Formula, Symmetry, Functional, Remark, Formation energy per atom [eV atom⁻¹], experimental value
Li2Cu2ZrS4, C2/m, r²SCAN, -, -1.21, -
Na3NbSe4, I-43m, PBE, -, -0.97, -
Mn12F23, P1, r²SCAN+U+rVV10, -, -2.86, -
LaGeSi, P63/mmc, PBEsol, -, -0.68, -
FeCl3, Immm, r²SCAN+U+rVV10, -, -0.99, "FeCl3 (R-3): formation enthalpy = -399.49 kJ/mol, or -1.0351 eV/atom (298.15 K)"
IrCu, Pmmn, WC, doubtful: it includes the strain energy of another functional's geometry, 0.12, -
BaSmIr, Pbcm, PBEsol, -, -0.41, -
NiZrVN2, I4mm, r²SCAN, -, -1.14, -
Rb2O2, Immm, r²SCAN, -, -1.12, formation enthalpy = -472 kJ/mol (298 K)
Cs2RbPbF6, Fm-3m, r²SCAN, -, -2.69, -
CrW3, Fm-3m, PBEsol, -, 0.06, -
BaPdPb, P213, r²SCAN+rVV10, -, -0.65, -
Li2BaMg2Si2, R-3m, r²SCAN, -, -0.37, -
Rb2BaCdF6, P21, r²SCAN, -, -3.14, -
TaWAl6, Cmmm, r²SCAN, -, -0.25, -
SmRhIn5, P4/mmm, r²SCAN, -, -0.57, -